We ran r²SCAN on MgNi2In2 (space group P-3m1) and found that its abs. cross section per particle volume (small sphere in water, 400–700 nm) is 16 μm²/μm³ and its abs. cross section per particle volume (small sphere in water, 700–1350 nm) is 9.4 μm²/μm³.
When Y6Ir2Ge (space group Immm) is calculated with r²SCAN, the abs. cross section per particle volume (small sphere in water, 400–700 nm) is 16 μm²/μm³ and the abs. cross section per particle volume (small sphere in water, 700–1350 nm) is 5.4 μm²/μm³.
When ScGaAl6 (space group Cmmm) is calculated with r²SCAN, the abs. cross section per particle volume (small sphere in water, 400–700 nm) is 6.2 μm²/μm³ and the abs. cross section per particle volume (small sphere in water, 700–1350 nm) is 2.4 μm²/μm³.
When cobalt(II) phosphide (space group P-4m2) is calculated with r²SCAN, the abs. cross section per particle volume (small sphere in water, 400–700 nm) is 13 μm²/μm³ and the abs. cross section per particle volume (small sphere in water, 700–1350 nm) is 3.7 μm²/μm³.